Cu3Ag2Al4 (Imm2) was studied in EAM (force field), where its unit cell volume (Z = 2) equals 276.1 Å³.